crystal & space group & theory & result \\
\hline
InAlPSb & #26 & HSE06 & cell volume 217.3 Å³; number of formula units Z 2 \\
Ge$_3$SiC & #8 & r²SCAN & cell volume V 347.8 Å³; number of formula units Z 4; volume per atom 17.39 Å³ \\
RbCO$_3$ & #167 & HSE06 & cell volume V (hexagonal axes, 30 atoms) 624.3 Å³ \\
Ca2AsSe & R-3m & r²SCAN & cell volume V (hexagonal axes, 12 atoms) 317.6 Å³ \\
FeB-type hafnium monosilicide & - & SevenNet-l3i5 (machine-learned potential) & unit cell volume 137.3 Å³; number of atoms in the cell 8; volume per atom 17.16 Å³ \\
HfZrCS & #187 & HSE06 & volume of the conventional unit cell 120.3 Å³; number of atoms in the cell 8 \\
T′-phase praseodymium cuprate & - & r2SCAN+U & unit cell volume (14 atoms) 196.8 Å³ \\
CsInS$_2$ & #122 & PET-OMAD-S (machine-learned potential) & unit cell volume (16 atoms) 501.1 Å³ \\
MgNi$_7$Si$_4$O$_{16}$ & #166 & r2SCAN+U & unit-cell volume (hexagonal axes, 84 atoms) 784.6 Å³ \\
Li$_2$Cr$_3$NbO$_8$ & #186 & r2SCAN+U & unit cell volume 282.5 Å³; number of formula units Z 2; volume per atom 10.09 Å³ \\
TiBeB & Imma & PBE & cell volume V 118.4 Å³; number of atoms in the cell 12 \\
Sc$_4$Ta$_2$C$_5$ & #12 & r²SCAN & unit cell volume 291.9 Å³; number of formula units Z 2 \\